DFT results

* glassy La2Si2O7, Al interstitial defect (Al(i)): HSE06 (remark: this method missed its lab check; a learned potential made the glass; only 2 of 6 sites gave a value) standard deviation over sites of the vertical charge transition level above the VBM, charge +2 to +1 0.10 eV